Simulation summary

## monoclinic Hf2Se5 (C2/m)
r2SCAN+rVV10 results
ρ_calc: 6.98 g cm⁻³
decomposition energy ΔE_d (compound minus competing phases): 17 meV/atom
cohesive energy: 5.16 eV per atom

## Ga2SnTe (I-42d)
r2SCAN+rVV10 results
ρ_calc: 5.43 g cm⁻³
decomposition energy ΔE_d (compound minus competing phases): 41 meV/atom
cohesive energy: 3.18 eV per atom

## zircon-type bismuth vanadate
DFT (r2SCAN) results
ρ_calc: 6.26 g cm⁻³
decomposition energy ΔE_d (compound minus competing phases): -61 meV/atom
cohesive energy: 5.17 eV per atom
expt.: density 6.25 g/cm³ (dreyerite, X-ray)

## orthorhombic Sc2Ge (Cmcm), spin polarisation off
DFT (r2SCAN) results
ρ_calc: 4.28 g cm⁻³
cohesive energy: 4.70 eV per atom
D(E_F): 0.357 per eV per atom

## HgZnSeS (I212121)
DFT (r2SCAN) results
ρ_calc: 6.48 g cm⁻³
decomposition energy ΔE_d (compound minus competing phases): 60 meV/atom
cohesive energy: 2.42 eV per atom

## trigonal Sc5ZrN4 (P-3m1)
DFT (r2SCAN) results
ρ_calc: 4.33 g cm⁻³
decomposition energy ΔE_d (compound minus competing phases): 44 meV/atom
cohesive energy: 6.21 eV per atom
D(E_F): 0.30 per eV per atom

## orthorhombic BaV3Rh5 (Cmcm)
DFT (r2SCAN) results
ρ_calc: 8.31 g cm⁻³
decomposition energy ΔE_d (compound minus competing phases): 79 meV/atom
cohesive energy: 5.13 eV per atom
D(E_F): 0.72 per eV per atom

## trigonal LiGa2Ge2 (P3m1)
DFT (r2SCAN) results
ρ_calc: 4.96 g cm⁻³
cohesive energy: 3.15 eV per atom
D(E_F): 0.32 per eV per atom

## glassy Ge42P8Se31Te19
r2SCAN+rVV10 results
remark: a learned potential made the glass
volumetric mass density: 4.836 g cm⁻³
Young's modulus E: 26.954 GPa
average atomic coordination: 2.933
average bond length: 2.520 Å
formation energy per atom (E_form): -0.042 eV per atom

## orthorhombic Ta6CrOsRu4 (Immm)
DFT (PBEsol) results
ρ_calc: 15.66 g cm⁻³
average nearest-neighbour interatomic distance: 2.675 Å
length of lattice vector a: 4.363 Å
lattice constant b: 6.395 Å
c: 13.17 Å
⟨d⟩ from the Ta site to its 14 NNs: 2.890 Å

## Ti5Ni3 (R-3m)
r2SCAN+rVV10 results
ρ_calc: 6.03 g cm⁻³
decomposition energy ΔE_d (compound minus competing phases): 31 meV/atom
cohesive energy: 5.19 eV per atom
D(E_F): 1.06 per eV per atom

## monoclinic HfNb2C2 (C2/c)
DFT (r2SCAN) results
ρ_calc: 9.44 g cm⁻³
decomposition energy ΔE_d (compound minus competing phases): 88 meV/atom
cohesive energy: 7.59 eV per atom
D(E_F): 0.45 per eV per atom